First-principles data

Q: What does r2SCAN give for Y2IrSn4 (space group Amm2)?
A: The enthalpy of formation is -0.58 eV/atom.

Q: What does r2SCAN give for Ca3Rh6As5 (space group No. 59)?
A: The enthalpy of formation is -0.89 eV/atom.

Task: estimate the r2SCAN result for Nb5Zn (space group No. 123).
Answer: enthalpy of formation -0.03 eV/atom

Q: What does PBEsol give for WMoAl2N4 (space group No. 156)?
A: The enthalpy of formation is -0.80 eV/atom.

Q: What does r2SCAN give for Sc4HfRu5 (space group No. 123)?
A: The enthalpy of formation is -0.64 eV/atom.

Task: estimate the r2SCAN result for Pd3Au2Ga8 (space group No. 65).
Answer: enthalpy of formation -0.35 eV/atom

Q: What does r2SCAN+D3(BJ) give for MoW2S8 (space group P-3m1) (remark: doubtful: it relaxed to a cell whose proportions differ from the given one's by over 8%)?
A: The enthalpy of formation is -0.35 eV/atom.

Q: What does rVV10 give for TlHgCl3 (space group Pnma)?
A: The enthalpy of formation is -0.94 eV/atom.

Task: estimate the PET-OMat-S (machine-learned potential) result for Cs2Cd2SbBi (space group No. 99).
Answer: enthalpy of formation -0.37 eV/atom

Q: What does HSE06 give for K3InCl6 (space group No. 148)?
A: The enthalpy of formation is -1.79 eV/atom.

Q: What does r2SCAN give for YbPuRu2 (space group No. 166)?
A: The enthalpy of formation is -0.24 eV/atom.

Task: estimate the r2SCAN result for zirconium (space group No. 194).
Answer: enthalpy of formation 0.07 eV/atom

Q: What does HSE06+D3 give for Ga12TeS11 (space group No. 1)?
A: The enthalpy of formation is -0.72 eV/atom.

Q: What does PBEsol+D3(BJ) give for Ba2AlO3Br (space group No. 129) (remark: doubtful: it includes the strain energy of another functional's geometry)?
A: The enthalpy of formation is -3.01 eV/atom.

Task: estimate the r2SCAN result for La4GaIr3O12 (space group No. 2).
Answer: enthalpy of formation -2.42 eV/atom

Q: What does TPSS give for Hf4SnC3 (space group No. 194)?
A: The enthalpy of formation is -1.03 eV/atom.

Task: estimate the PBEsol result for CdHgZn2Se4 (space group No. 38).
Answer: enthalpy of formation -0.51 eV/atom

Task: estimate the r2SCAN result for Hf2Ru (space group P-3m1).
Answer: enthalpy of formation -0.34 eV/atom

Task: estimate the PBEsol result for PtAl6Si2 (space group P-62m).
Answer: enthalpy of formation -0.29 eV/atom

Task: estimate the PET-MAD-S 1.6 (machine-learned potential) result for BaAuAgGe2 (space group No. 119).
Answer: enthalpy of formation -0.45 eV/atom

Q: What does RPA@r2SCAN give for Mg2CoZn2Cu (space group No. 12)?
A: The enthalpy of formation is -0.13 eV/atom.

Q: What does r2SCAN give for IrCuZnGa (space group No. 119)?
A: The enthalpy of formation is -0.27 eV/atom.

Task: estimate the r2SCAN+rVV10 result for CsRb5Br6 (space group C2/m).
Answer: enthalpy of formation -1.98 eV/atom

Q: What does r2SCAN give for SrPd2Al10 (space group No. 63)?
A: The enthalpy of formation is -0.39 eV/atom.